Computed values

Task: estimate the r2SCAN result for La$_{3}$Y$_{2}$Si$_{2}$O$_{12}$ (C2/m).
Answer: conventional cell volume 511.1 Å³ and number of atoms in the cell 38